Simulation summary

compound; space group; functional; volume of the unit cell [Å³]; number of formula units Z
Ga9Mg2Na3; No. 71; DFT (r2SCAN); 553.0; 2